* ZnCoF5 [C2/c]: r2SCAN+U conduction-band density-of-states effective mass 30 mₑ, conduction band effective density of states N_c at 300 K 4e+21 cm⁻³, separation between the lowest conduction band and the next one of the same spin 0.00 eV, hole effective mass m_h* 3.9 mₑ, hole density-of-states effective mass 11 mₑ, hole effective density of states (Nv) at 300 K 9.3e+20 cm⁻³